Within r²SCAN+SOC, MnBi6Te10 (space group #166) is found to have a spin magnetisation of 0.10 T.
Within r2SCAN, La3Pt8Ga (space group R3m) is found to have a mean Bader basin volume (La) of 19.6 Å³, a mean Bader basin volume (Pt) of 20.0 Å³ and a mean Bader basin volume (Ga) of 17.2 Å³.
Within r²SCAN+rVV10, Y6Te3Se2S (space group #12) is found to have an interband ε2 (3 eV) of 3.3 and an interband ε2 (5 eV) of 7.6.
Ca6Ni8Cu8Si7H (space group Fm-3m) was studied in r2SCAN, where its density equals 5.69 g/cm³, its cohesive energy equals 4.27 eV/atom and its states at Fermi level equals 0.371 per eV per atom.
The Cr_Pt defect in L10 PtCo (space group #123) (Cr doping level: 25%) was studied in r2SCAN, where its lattice constant a equals 2.693 Å, its lattice constant c equals 3.686 Å, its mean distance from the doped site to its 12 nearest neighbours equals 2.665 Å and its change in volume per atom equals 0.248 %.
Within HSE06, Zn3LaN3 (space group #194) (elements: metals) is found to have an energy of the cheapest swap of two unlike atoms of 1.07 eV.
Within r²SCAN+rVV10, AcBrClF (space group #160) (at T = 300 K) is found to have a frequency below which heat is carried in 100 nm grains (50%) of 50 cm-1 and a frequency below which heat is carried in 100 nm grains (90%) of 104 cm-1.
Within r²SCAN+rVV10, Pm-3m LuMg(110) on P63/mmc Li3P(0001) (remark: this method failed a lab check: work of separation) is found to have a work of separation of 0.82 J/m².
SrCaMgSbAs (space group Cmc21) was studied in r²SCAN+rVV10, where its energy above hull equals 0.0 meV/atom, its cohesive energy equals 3.57 eV/atom, its density equals 3.96 g/cm³ and its formation energy with spin-orbit coupling equals -1.204 eV/atom.
Within HSE06, Ga8CuZn7Eu4 (space group #121) (remark: not the ground state; doubtful: it includes the strain energy of another functional's geometry) is found to have an energy of mixing from EuCu2Ga2 and EuZn2Ga2 in the P4/nmm structure of 4.569 meV/atom.
Within r²SCAN+U, low-temperature orthorhombic NiLa2O4 is found to have an elastic constant (C11) of 222 GPa, an elastic constant (C12) of 102 GPa, an elastic constant (C13) of 98.8 GPa, an elastic constant (C22) of 267 GPa, an elastic constant (C23) of 107 GPa and an elastic constant (C33) of 179 GPa.
Within r2SCAN, LiGaGeO4 (space group R-3) (at 600 K) is found to have a median free path (heat carriers) of 34 nm, a median speed (heat carriers) of 2.8 km/s and a median lifetime (heat carriers) of 11 ps.
CrMnNa2Te4 (space group #10) was studied in r²SCAN+rVV10, where its quadrupole coupling size (Cr) equals 2.43 MHz and its highest NQR line (Cr) equals 1.23 MHz.
Pa2UO7 (space group R-3m) was studied in r2SCAN, where its energy above hull equals 7 meV/atom, its cohesive energy equals 7.60 eV/atom and its density equals 9.92 g/cm³.
The F_Te defect in ZnHg2Te3 (space group #9) (4a position (0.12, 0.43, 0.36), optimal growth conditions for forming this defect) was studied in r²SCAN+rVV10 with HSE06 band edges (remark: further charges may be stable), where its formation energy with Fermi level at valence band top (charge +1) equals 1.01 eV and its formation energy with Fermi level at valence band top (charge -1) equals 2.14 eV.
Within PBEsol, La2ScSn2 (space group Immm) is found to have an energy of formation of -0.72 eV per atom.
Within r²SCAN+rVV10, PaNaAs2 (space group #166) is found to have a volume of 25.8 Å³ per atom.
Within r²SCAN+rVV10, cubic PrHg(100) on an orthorhombic Bi2MoO6(100) substrate (remark: this method failed a lab check: work of separation) is found to have a work of separation of 3.49 J/m².
The Cl_O defect in calcium peroxide (space group #15) was studied in r²SCAN with HSE06 band edges, where its emission width at 300 K (electron capture at charge 0) equals 0.79 eV.
The Ti_Cu defect in delafossite CuLaO2 (site fraction 1/8) was studied in HSE06, where its substitution energy equals -0.46 eV.
Within PBEsol, Al6CuRu2 (space group #12) (pressure: 10 GPa) is found to have a density of states within about 0.2 eV of the Fermi level of 0.197 states/eV per atom.
Bi3InSn2Se8 (space group C2/m) was studied in r²SCAN+rVV10, where its electrons per atom (filled shells, Sn 5s) equals 1.9, its band centre from the valence band top (filled shells, Sn 5s) equals -5.44 eV, its electrons per atom (filled shells, Sn 5p) equals 1.8, its electrons per atom (filled shells, Se 4p) equals 4.5 and its band centre from the valence band top (filled shells, Se 4p) equals -2.58 eV.
Within r2SCAN, Hf5S8 (space group #12) is found to have a bulk modulus of 76 GPa.
Within r2SCAN, MnCr2MoB4 (space group #25) is found to have a plasma frequency of 2.34 eV, a rms Fermi velocity of 1.96 ×10⁵ m/s, a resistivity times mean free path of 19.1 ×10⁻¹⁶ Ω m², a lowest plasma frequency of 1.78 eV, a highest plasma frequency of 2.71 eV and a resistivity times mean free path along best axis of 14.9 ×10⁻¹⁶ Ω m².